First-principles data

According to self-consistent phonons (a learned potential corrected by PBEsol, on DFT's structure as the potential relaxed it when warm), Pb<sub>2</sub>(BO<sub>3</sub>)Br (P321) has a lattice vibrational contribution to the free energy at room temperature within SCPH on a PBEsol-corrected potential of 9.2 meV per atom, an atomic volume at room temperature from SCPH with a PBEsol-corrected machine-learning potential of 20.76 Å³/atom and a degree of anharmonicity σ at room temperature from SCPH, as relaxed with a machine-learning potential corrected to PBEsol of 0.26.